Computed values

## KSr(NH2)3 (P21/c)
r²SCAN results
shortest N–H distance: 1.02 Å
shortest Sr–N distance: 2.60 Å
shortest K–N distance: 2.93 Å

## monoclinic MnNbOF5·4H2O (No. 4)
r²SCAN+U+rVV10 results
shortest O–H distance: 0.97 Å
shortest Nb–O distance: 1.75 Å
shortest H–F distance: 1.76 Å
shortest Nb–F distance: 1.95 Å
shortest Mn–O distance: 2.10 Å

## monoclinic CsNbO3 (No. 14)
r²SCAN results
shortest Nb–O distance: 1.78 Å
shortest Cs–O distance: 2.93 Å

## tetragonal LaCoGa5 (No. 123)
r²SCAN results
shortest Co–Ga distance: 2.49 Å
shortest La–Ga distance: 3.04 Å

## orthorhombic Nb2AuB2 (No. 65)
r²SCAN results
B–B nearest-neighbor distance: 1.72 Å
shortest Nb–B distance: 2.37 Å
shortest Au–B distance: 2.79 Å

## monoclinic C11H12O2S2 (No. 4)
r²SCAN+rVV10 results
shortest C–H distance: 1.08 Å
C–C nearest-neighbor distance: 1.34 Å
shortest O–S distance: 1.50 Å

## La5Rh3Al2 (I213)
r²SCAN results
shortest Rh–Al distance: 2.65 Å
shortest La–Rh distance: 2.82 Å

## cubic CaAu5 (No. 216)
r²SCAN results
Au–Au nearest-neighbor distance: 2.75 Å
shortest Ca–Au distance: 3.23 Å

## tetragonal Hf2Pt2Au (No. 127)
r²SCAN results
shortest Hf–Pt distance: 2.69 Å
shortest Pt–Au distance: 2.92 Å

## UNi4In (F-43m)
r²SCAN results
Ni–Ni nearest-neighbor distance: 2.45 Å
shortest Ni–In distance: 2.90 Å
shortest U–Ni distance: 2.91 Å

## hexagonal LiBrO4·3H2O (No. 186)
r²SCAN+rVV10 results
shortest H–O distance: 0.97 Å
shortest Br–O distance: 1.62 Å
shortest Li–O distance: 2.09 Å

## tetragonal ScCo4Al8 (No. 139)
r²SCAN results
shortest Co–Al distance: 2.47 Å
shortest Sc–Al distance: 2.86 Å

## rhombohedral Sc4Au3In (No. 166)
r²SCAN results
shortest Sc–Au distance: 2.83 Å
shortest Sc–In distance: 3.02 Å

## hexagonal HfTaNi6 (No. 187)
r²SCAN results
Ni–Ni nearest-neighbor distance: 2.44 Å
shortest Hf–Ni distance: 2.58 Å
shortest Ta–Ni distance: 2.58 Å

## rhombohedral SrNi4As2 (No. 166)
r²SCAN results
shortest Ni–As distance: 2.34 Å
shortest Sr–As distance: 3.12 Å

## monoclinic VRu2Rh8 (No. 12)
r²SCAN results
Rh–Rh nearest-neighbor distance: 2.63 Å
shortest Ru–Rh distance: 2.64 Å
shortest V–Rh distance: 2.65 Å

## orthorhombic CsSmGeSe4 (No. 19)
r²SCAN+rVV10 results
shortest Ge–Se distance: 2.32 Å
shortest Sm–Se distance: 2.95 Å
shortest Cs–Se distance: 3.50 Å

## K3Na2TlF6 (C2/m)
r²SCAN results
shortest Na–F distance: 2.35 Å
shortest K–F distance: 2.51 Å
shortest Tl–F distance: 2.66 Å

## trigonal Y3Pd2Zn (No. 164)
r²SCAN results
shortest Y–Pd distance: 2.98 Å
shortest Y–Zn distance: 3.05 Å

## tetragonal SrAs4 (No. 92)
r²SCAN+rVV10 results
As–As nearest-neighbor distance: 2.42 Å
shortest Sr–As distance: 3.07 Å

## monoclinic La3Zn4Al2 (No. 12)
r²SCAN results
shortest Zn–Al distance: 2.59 Å
shortest La–Zn distance: 3.15 Å

## monoclinic K2RuF5 (No. 12)
r²SCAN results
shortest Ru–F distance: 1.98 Å
shortest K–F distance: 2.61 Å

## ZrNbGeC (P-3m1)
r²SCAN results
shortest Nb–C distance: 2.22 Å
shortest Zr–C distance: 2.30 Å
shortest Nb–Ge distance: 2.75 Å

## monoclinic MgSb2F8 (No. 12)
r²SCAN+rVV10 results
shortest Mg–F distance: 1.90 Å
shortest Sb–F distance: 2.03 Å

## hexagonal K2RhO3 (No. 193)
r²SCAN results
shortest Rh–O distance: 2.03 Å
shortest K–O distance: 2.69 Å

## tetragonal Ba3InS4Cl (No. 140)
r²SCAN+rVV10 results
shortest In–S distance: 2.44 Å
shortest Ba–S distance: 3.02 Å
shortest Ba–Cl distance: 3.16 Å

## tetragonal Y3Ru2Au (No. 123)
r²SCAN results
shortest Y–Ru distance: 2.91 Å
shortest Y–Au distance: 3.10 Å

## orthorhombic MgPd5Au2 (No. 55)
r²SCAN results
shortest Mg–Pd distance: 2.78 Å
shortest Pd–Au distance: 2.79 Å

## triclinic BaLaNiNbO6 (No. 1)
r²SCAN+U results
shortest Nb–O distance: 1.97 Å
shortest Ni–O distance: 2.08 Å
shortest La–O distance: 2.45 Å
shortest Ba–O distance: 2.63 Å

## monoclinic TlHgAlCl4 (No. 12)
r²SCAN+rVV10 results
shortest Al–Cl distance: 2.14 Å
shortest Tl–Cl distance: 3.26 Å
shortest Tl–Hg distance: 3.31 Å

## tetragonal La3ZnAl2 (No. 123)
r²SCAN results
shortest La–Zn distance: 3.26 Å
shortest La–Al distance: 3.28 Å

## Bi12MnO20 (C2)
r²SCAN+U results
shortest Mn–O distance: 1.75 Å
shortest Bi–O distance: 2.07 Å